First-principles data

We ran HSE on KMnO₈P₂ (P-1) and found that its computed band gap is 1.0 eV.
We ran GGA-PBEsol on ZrMoWO8 (Cm) and found that its computed band gap is 2.8 eV.
Measurements on BP (F-43m) find a band gap of 2.0 eV (adamantine, 300 K). We ran HSE on boron monophosphide (BP) (F-43m) and found that its computed band gap is 2.0 eV.
We ran HSE on In₃Se₃Te (R-3) and found that its computed band gap is 0.0 eV.
Experiment gives unstrained B2O3 (α, hexagonal, P3121) a band gap of 9.0 eV. We ran r²SCAN on alpha-boric oxide (P3₁21) (-1.5% uniaxial strain along [0001]) and found that its computed band gap is 7.4 eV.
We ran optPBE-vdW on BaO₆Se₂ (R3) and found that its computed band gap is 2.1 eV.
We ran HSE on WMoRu₅Ir intermetallic (C2) and found that its computed band gap is 0.0 eV.
Experiment gives unstrained ZnSe (wurtzite, P63mc) a band gap of 2.8 eV. When wurtzite zinc(II) selenide (+3% uniaxial strain along [1-100], other dimensions held) is calculated with HSEsol, the computed band gap is 2.1 eV.